La$_{2}$Pt$_{4}$CuSb$_{3}$ in P-4m2 by DFT-r2SCAN -> Drude plasma frequency 3.50 eV, √⟨v_F²⟩ 5.16 ×10⁵ m/s, ρλ 22.1 ×10⁻¹⁶ Ω m², lowest free-carrier plasma energy 2.14 eV, ħω_p (max) 4.00 eV, ρ$_{0λ}$ along the best axis 17.1 ×10⁻¹⁶ Ω m²
La2FeAgN in P4/mmm by DFT-r2SCAN -> Drude plasma frequency 3.15 eV, √⟨v_F²⟩ 3.36 ×10⁵ m/s, ρλ 18.4 ×10⁻¹⁶ Ω m², lowest free-carrier plasma energy 3.07 eV, ħω_p (max) 3.19 eV, ρ$_{0λ}$ along the best axis 17.1 ×10⁻¹⁶ Ω m²
Ca2Pd4AgGa3 in P-4m2 by DFT-r2SCAN -> Drude plasma frequency 4.54 eV, √⟨v_F²⟩ 6.48 ×10⁵ m/s, ρλ 16.1 ×10⁻¹⁶ Ω m², lowest free-carrier plasma energy 4.43 eV, ħω_p (max) 4.75 eV, ρ$_{0λ}$ along the best axis 15.9 ×10⁻¹⁶ Ω m²
Pt5B2 in C2/c by DFT-r2SCAN -> Drude plasma frequency 5.03 eV, √⟨v_F²⟩ 5.92 ×10⁵ m/s, ρλ 12.1 ×10⁻¹⁶ Ω m², lowest free-carrier plasma energy 4.64 eV, ħω_p (max) 5.39 eV, ρ$_{0λ}$ along the best axis 10.7 ×10⁻¹⁶ Ω m²
Ag$_{6}$Zn$_{5}$Sn in P2/m by DFT-r2SCAN -> Drude plasma frequency 7.00 eV, √⟨v_F²⟩ 11.0 ×10⁵ m/s, ρλ 11.7 ×10⁻¹⁶ Ω m², lowest free-carrier plasma energy 6.88 eV, ħω_p (max) 7.12 eV, ρ$_{0λ}$ along the best axis 11.4 ×10⁻¹⁶ Ω m²
Ca2YRh in Amm2 by r²SCAN+rVV10 -> Drude plasma frequency 3.06 eV, √⟨v_F²⟩ 4.46 ×10⁵ m/s, ρλ 25.1 ×10⁻¹⁶ Ω m², lowest free-carrier plasma energy 2.64 eV, ħω_p (max) 3.28 eV, ρ$_{0λ}$ along the best axis 22.5 ×10⁻¹⁶ Ω m²
Sr$_{2}$Pt in Fm-3m by DFT-r2SCAN -> Drude plasma frequency 1.49 eV, √⟨v_F²⟩ 5.35 ×10⁵ m/s, ρλ 122 ×10⁻¹⁶ Ω m²
Fe$_{3}$Rh$_{4}$Al in Pmmm by DFT-r2SCAN -> Drude plasma frequency 4.37 eV, √⟨v_F²⟩ 3.94 ×10⁵ m/s, ρλ 14.1 ×10⁻¹⁶ Ω m², lowest free-carrier plasma energy 3.80 eV, ħω_p (max) 4.93 eV, ρ$_{0λ}$ along the best axis 10.1 ×10⁻¹⁶ Ω m²
Mg$_{6}$Au$_{5}$Ge in Cmmm by DFT-r2SCAN -> Drude plasma frequency 6.57 eV, √⟨v_F²⟩ 10.2 ×10⁵ m/s, ρλ 12.3 ×10⁻¹⁶ Ω m², lowest free-carrier plasma energy 6.05 eV, ħω_p (max) 7.02 eV, ρ$_{0λ}$ along the best axis 11.1 ×10⁻¹⁶ Ω m²
Sr$_{2}$AgAu$_{3}$Sn$_{4}$ in P-4m2 by DFT-r2SCAN -> Drude plasma frequency 5.09 eV, √⟨v_F²⟩ 8.39 ×10⁵ m/s, ρλ 16.4 ×10⁻¹⁶ Ω m², lowest free-carrier plasma energy 4.50 eV, ħω_p (max) 5.36 eV, ρ$_{0λ}$ along the best axis 14.4 ×10⁻¹⁶ Ω m²
Sc$_{6}$CSe$_{5}$ in C2/m by DFT-r2SCAN -> Drude plasma frequency 3.01 eV, √⟨v_F²⟩ 3.45 ×10⁵ m/s, ρλ 19.5 ×10⁻¹⁶ Ω m², lowest free-carrier plasma energy 2.96 eV, ħω_p (max) 3.10 eV, ρ$_{0λ}$ along the best axis 18.5 ×10⁻¹⁶ Ω m²
Y$_{2}$MnNiGe$_{4}$ in Amm2 by DFT-r2SCAN -> Drude plasma frequency 2.37 eV, √⟨v_F²⟩ 2.79 ×10⁵ m/s, ρλ 26.7 ×10⁻¹⁶ Ω m², lowest free-carrier plasma energy 1.98 eV, ħω_p (max) 2.65 eV, ρ$_{0λ}$ along the best axis 21.9 ×10⁻¹⁶ Ω m²
Ba$_{8}$RhPdPt$_{2}$ in Cmmm by DFT-r2SCAN -> Drude plasma frequency 1.91 eV, √⟨v_F²⟩ 3.79 ×10⁵ m/s, ρλ 54.1 ×10⁻¹⁶ Ω m², lowest free-carrier plasma energy 1.89 eV, ħω_p (max) 1.95 eV, ρ$_{0λ}$ along the best axis 49.0 ×10⁻¹⁶ Ω m²
Cr$_{2}$TiTe$_{4}$ in C2/m by r²SCAN+rVV10 -> Drude plasma frequency 1.04 eV, √⟨v_F²⟩ 2.42 ×10⁵ m/s, ρλ 119 ×10⁻¹⁶ Ω m², lowest free-carrier plasma energy 0.78 eV, ħω_p (max) 1.18 eV, ρ$_{0λ}$ along the best axis 94.8 ×10⁻¹⁶ Ω m²
La$_{3}$CuAg$_{2}$ in P4/mmm by DFT-r2SCAN -> Drude plasma frequency 4.58 eV, √⟨v_F²⟩ 5.39 ×10⁵ m/s, ρλ 13.2 ×10⁻¹⁶ Ω m², lowest free-carrier plasma energy 3.85 eV, ħω_p (max) 4.91 eV, ρ$_{0λ}$ along the best axis 11.7 ×10⁻¹⁶ Ω m²
LiEuSb in Pnma by r²SCAN+rVV10 -> Drude plasma frequency 0.88 eV, √⟨v_F²⟩ 2.45 ×10⁵ m/s, ρλ 166 ×10⁻¹⁶ Ω m², lowest free-carrier plasma energy 0.79 eV, ħω_p (max) 0.94 eV, ρ$_{0λ}$ along the best axis 153 ×10⁻¹⁶ Ω m²
Ca$_{3}$Rh$_{4}$P$_{4}$ in I-43m by DFT-r2SCAN -> Drude plasma frequency 3.02 eV, √⟨v_F²⟩ 3.08 ×10⁵ m/s, ρλ 18.5 ×10⁻¹⁶ Ω m²
BaIr$_{3}$Ga$_{2}$ in P6/mmm by DFT-r2SCAN -> Drude plasma frequency 5.56 eV, √⟨v_F²⟩ 6.66 ×10⁵ m/s, ρλ 12.1 ×10⁻¹⁶ Ω m², lowest free-carrier plasma energy 3.94 eV, ħω_p (max) 7.86 eV, ρ$_{0λ}$ along the best axis 6.90 ×10⁻¹⁶ Ω m²
Mn$_{4}$AuGeC$_{2}$ in P-6m2 by DFT-r2SCAN -> Drude plasma frequency 2.18 eV, √⟨v_F²⟩ 2.10 ×10⁵ m/s, ρλ 26.6 ×10⁻¹⁶ Ω m², lowest free-carrier plasma energy 1.53 eV, ħω_p (max) 2.44 eV, ρ$_{0λ}$ along the best axis 21.9 ×10⁻¹⁶ Ω m²
Mo$_{6}$Fe$_{3}$RhN$_{2}$ in P2$_{1}$ by DFT-r2SCAN -> Drude plasma frequency 1.61 eV, √⟨v_F²⟩ 1.35 ×10⁵ m/s, ρλ 27.8 ×10⁻¹⁶ Ω m², lowest free-carrier plasma energy 1.55 eV, ħω_p (max) 1.68 eV, ρ$_{0λ}$ along the best axis 25.8 ×10⁻¹⁶ Ω m²
BaLaAu$_{4}$ in I-4m2 by DFT-r2SCAN -> Drude plasma frequency 3.41 eV, √⟨v_F²⟩ 4.60 ×10⁵ m/s, ρλ 21.3 ×10⁻¹⁶ Ω m², lowest free-carrier plasma energy 3.21 eV, ħω_p (max) 3.78 eV, ρ$_{0λ}$ along the best axis 18.1 ×10⁻¹⁶ Ω m²
Sr$_{2}$Ag$_{4}$AuGa$_{3}$ in P-4m2 by DFT-r2SCAN -> Drude plasma frequency 5.15 eV, √⟨v_F²⟩ 7.09 ×10⁵ m/s, ρλ 13.9 ×10⁻¹⁶ Ω m², lowest free-carrier plasma energy 4.02 eV, ħω_p (max) 5.63 eV, ρ$_{0λ}$ along the best axis 11.3 ×10⁻¹⁶ Ω m²
La$_{4}$BiSbTe$_{2}$ in P2/m by r²SCAN+rVV10 -> Drude plasma frequency 3.71 eV, √⟨v_F²⟩ 6.40 ×10⁵ m/s, ρλ 23.5 ×10⁻¹⁶ Ω m², lowest free-carrier plasma energy 3.60 eV, ħω_p (max) 3.83 eV, ρ$_{0λ}$ along the best axis 22.3 ×10⁻¹⁶ Ω m²
TaSb2 in I4/mcm by DFT-r2SCAN -> Drude plasma frequency 4.25 eV, √⟨v_F²⟩ 5.02 ×10⁵ m/s, ρλ 15.1 ×10⁻¹⁶ Ω m², lowest free-carrier plasma energy 3.84 eV, ħω_p (max) 4.96 eV, ρ$_{0λ}$ along the best axis 10.9 ×10⁻¹⁶ Ω m²